Simulation summary

| formula | symmetry | theory | result |
|---|---|---|---|
| Au1 Cu1 S3 Se1 | P21/m, No. 11 | r2SCAN meta-GGA | principal EFG component Vzz at the Cu site -1.54 ×10²¹ V/m²; EFG asymmetry (Cu) 0.25; Cu quadrupolar coupling constant CQ (absolute value) 8.21 MHz; highest pure quadrupole resonance frequency of copper 4.14 MHz; principal EFG component Vzz at the Se site -36.0 ×10²¹ V/m²; EFG asymmetry (Se) 0.08 |
| Br4 Gd1 La3 O4 | P4mm, No. 99 | r2SCAN meta-GGA | principal EFG component Vzz at the Gd site 19.5 ×10²¹ V/m²; EFG asymmetry (Gd) 0.00; Gd quadrupolar coupling constant CQ (absolute value) 600 MHz; highest pure quadrupole resonance frequency of gadolinium 300 MHz |